DFT results

With PBE, we obtain for SrAlSi in P-6m2 a volume of 25.0 Å³ per atom.
Calculations on NaZnBN2 in I-4m2 with HSE06 yield a volume of 12.0 Å³ per atom.
With MACE-MPA-0 (machine-learned potential), we obtain for C15 CaPd2 a volume of 19.4 Å³ per atom.
With rev-vdW-DF2, we obtain for Li2Ba2LaN3 in P3m1 a volume of 20.0 Å³ per atom.